Calculations on AgInTeS (No. 24) (gap: G0W0, wavelength: 1310, height: 262) with MPB, on r2SCAN with the gap of G0W0@r2SCAN yield a minimum waveguide pitch (two guides, λ = 1310 nm) of 1156 nm.